Formula, Symmetry, Theory, Result
Al₅C₃N (0001)/tetragonal PbTiO₃ (100) interface, -, r2SCAN+rVV10 with HSE06 band edges, VBM of Al₅C₃N relative to PbTiO₃ 1.28 eV; CBM of Al₅C₃N relative to PbTiO₃ 0.72 eV
hedyphane (Ca₂Pb₃As₃O₁₂Cl), -, r²SCAN, V_zz at the As nucleus -3.54 ×10²¹ V/m²; η of the EFG at As 0.89; As quadrupolar coupling constant C_Q (absolute value) 26.6 MHz; highest As NQR frequency 15.0 MHz; V_zz at the Cl nucleus -0.063 ×10²¹ V/m²; η of the EFG at Cl 0.00
hexagonal ZrU₃Sb₅, #193, r2SCAN+rVV10, mean U Bader volume 22.8 Å^3; mean Zr Bader volume 16.0 Å^3; mean Sb Bader volume 29.9 Å^3
orthorhombic AuCuCsS₂, #67, r2SCAN+rVV10, shortest Cu–S bond length 2.29 Å; shortest Au–S bond length 2.32 Å; shortest Cs–S bond length 3.55 Å
CaLa2ZrO6, R3, PBEsol, compression modulus 112 GPa
TiCrAg, P4/nmm, r²SCAN, Ti 3d contribution to N(E_F) in states per eV per Ti atom 0.40; Cr 3d contribution to N(E_F) in states per eV per Cr atom 0.12; Ag 4d contribution to N(E_F) in states per eV per Ag atom 0.024
Ba3Mg4Ga4, Immm, r²SCAN, Ba 5p orbital occupancy per atom 6.0; band center ε_5p − E_F of occupied Ba states -13.60 eV; Ga 4s orbital occupancy per atom 1.6; band center ε_4s − E_F of occupied Ga states -5.73 eV; Ga 4p orbital occupancy per atom 3.3; band center ε_4p − E_F of occupied Ga states -1.25 eV
trigonal Bi₄Mg₅Sr, #164, r2SCAN+rVV10, hole effective mass in the ab plane 0.90 m_0; m_h* (∥ c) 0.12 m_0
monoclinic ThCeBa₂N₄, #10, r²SCAN, DOS effective mass m_d* of the conduction band 0.53 m_0; conduction band effective density of states N_c at 300 K 9.8e+18 per cm³; energy difference between the first and second conduction bands 0.10 eV; hole effective mass 0.77 m_0; hole DOS mass m_dh 1.7 m_0; effective density of states in the valence band at 300 K 5.5e+19 per cm³
monoclinic AgGe₂BO₆, #15, r²SCAN, bulk modulus −V(∂P/∂V) 66.8 GPa
tetragonal Mn₄SiTe₂, #139, r2SCAN+rVV10, shear modulus G 21 GPa; elastic modulus 50 GPa
V3Al2C, P4132, r²SCAN, compression modulus 200 GPa